DFT results

With DFT-r2SCAN, we obtain for YAu4Si2 [#65] a unit cell volume (14 atoms) of 255.2 Å³. With r2SCANh, we obtain for BaV2O6·H2O [#19] a unit-cell volume of 648.5 Å³ and a number of formula units Z of 4. Calculations on HfTaC2 [R-3m] with PET-OMAD-S (machine-learned potential) yield a unit cell volume (hexagonal axes) of 138.0 Å³, a number of atoms in the cell of 12 and a volume per atom of 11.50 Å³. With DFT-r2SCAN, we obtain for Ir2VAl [#123] a unit cell volume (4 atoms) of 54.48 Å³. With r2SCANh, we obtain for RbCoF3 [#221] a conventional cell volume (5 atoms) of 69.25 Å³. Calculations on LiMgGa2 [#123] with DFT (LDA) yield a unit cell volume of 63.84 Å³ and a number of atoms in the cell of 4. Calculations on SrCuO [#129] with DFT-r2SCAN yield a unit cell volume of 559.1 Å³, a number of formula units Z of 12 and a volume per atom of 15.53 Å³. With non-SCC DFTB (tight binding), we obtain for 51R-SiC [#160] a cell volume V (hexagonal axes) of 1075 Å³ and a number of atoms in the cell of 102. Calculations on FeGa2Se4 [#111] with DFT (LDA) (remark: not the ground state) yield a unit-cell volume of 159.1 Å³ and a number of atoms in the cell of 7. Calculations on SbGaPAs [#160] with PET-MAD-S 1.6 (machine-learned potential) yield a volume of the conventional unit cell (hexagonal axes) of 338.1 Å³ and a number of atoms in the cell of 12. With DFT-r2SCAN, we obtain for α-MgH2 [#136] a unit cell volume (6 atoms) of 60.26 Å³ and a volume per atom of 10.04 Å³. Calculations on CoCu [P-6m2] with MACE-MPA-0 (machine-learned potential) yield a unit cell volume of 22.88 Å³, a number of formula units Z of 1 and a volume per atom of 11.44 Å³. Calculations on Sr4FeOS4 [#186] with DFT-r2SCAN yield a volume of the conventional unit cell (20 atoms) of 482.0 Å³. With DFT-PBEsol, we obtain for Hf3Mo2C2N3 [#160] a cell volume (hexagonal axes) of 334.5 Å³ and a number of formula units Z of 3. Calculations on KBe2BO3F2 [#155] with PET-OMAD-S (machine-learned potential) yield a volume of the conventional unit cell (hexagonal axes, 27 atoms) of 322.6 Å³. Calculations on Pd5NiSi3 [Amm2] with DFT-PBEsol yield a cell volume V of 242.4 Å³ and a number of formula units Z of 2. Calculations on LuCuSb2 [P4/nmm] with rev-vdW-DF2 yield a cell volume V of 174.6 Å³, a number of atoms in the cell of 8 and a volume per atom of 21.82 Å³. With PET-OMat-S (machine-learned potential), we obtain for CdHg4Zn3S8 [P3m1] a volume of the unit cell of 387.9 Å³ and a number of atoms in the cell of 16. With DFT-HSE06, we obtain for Ba2Mg3Al [#166] a unit cell volume (hexagonal axes) of 571.6 Å³, a number of atoms in the cell of 18 and a volume per atom of 31.75 Å³. With DFT-PBEsol, we obtain for V3Re [P4/mmm] a unit cell volume of 52.93 Å³ and a number of atoms in the cell of 4. With DFT-PBE, we obtain for Cs2LiBiCl6 [P4/mmm] a unit cell volume of 332.9 Å³ and a number of atoms in the cell of 10. With DFT-r2SCAN, we obtain for TiNb2Au [P4mm] a unit-cell volume (Z = 1) of 69.80 Å³. With DFT-PBEsol, we obtain for HfWCo [#69] a unit cell volume of 360.9 Å³ and a number of atoms in the cell of 24. Calculations on Cu2HgSiTe3Se [#8] with r2SCAN+rVV10 yield a cell volume V (16 atoms) of 418.6 Å³ and a volume per atom of 26.16 Å³.